Calculated properties

Crystal  Symmetry  Method  Remark  Result
BaFe2SbAs  I4mm, No. 107  DFT (PBEsol)  -  volume of the conventional unit cell (Z = 2) 205.8 Å³
NbMo2Rh  Ama2, No. 40  DFT (PBEsol)  -  unit cell volume (Z = 4) 248.0 Å³
Y7MgZr8N16  P-1, No. 2  r2SCAN meta-GGA  -  cell volume (Z = 1) 415.0 Å³
Ba4Al6O12Se  I-43m  HSE06 hybrid DFT  -  volume of the conventional unit cell 867.4 Å³; number of formula units Z 2
Sc4Co5RhSn4  Pm, No. 6  PET-OMat-S (machine-learned potential)  -  conventional cell volume (14 atoms) 237.6 Å³
CuIn  Pm-3m, No. 221  DFT (PBEsol)  -  unit-cell volume 33.40 Å³; number of formula units Z 1
Pd5ZnAl2  Pbam, No. 55  r2SCAN meta-GGA  -  volume of the unit cell (Z = 2) 227.7 Å³
AgBi2US6  R3, No. 146  r2SCAN+rVV10  -  volume of the conventional unit cell (hexagonal axes) 756.3 Å³; number of formula units Z 3
Ge2Si  I4/mmm, No. 139  GFN1-xTB (tight binding)  doubtful: it relaxed to a cell whose proportions differ from the given one's by over 8%  cell volume 126.8 Å³; number of formula units Z 2; volume per atom 21.14 Å³
K2AgSb  Cmcm, No. 63  r2SCAN+rVV10  -  cell volume 533.3 Å³; number of formula units Z 4
Sr5Sb3  P63/mcm, No. 193  DFT (PBE)  -  conventional cell volume (Z = 2) 593.8 Å³
InGaAsSb  I212121, No. 24  MS1  -  cell volume V 460.4 Å³; number of formula units Z 4; volume per atom 28.78 Å³
SnSe2  P42/mnm, No. 136  PBE+D3(BJ)  -  unit cell volume 165.5 Å³; number of formula units Z 2
KRuTeO6  P312  r2SCAN meta-GGA  not the ground state  unit-cell volume 139.6 Å³; number of atoms in the cell 9
SrCo2B2  Fddd  r2SCAN meta-GGA  -  volume of the conventional unit cell 512.5 Å³; number of atoms in the cell 40
TiFe4Co4  I4/mmm, No. 139  r2SCAN meta-GGA  -  cell volume (18 atoms) 212.6 Å³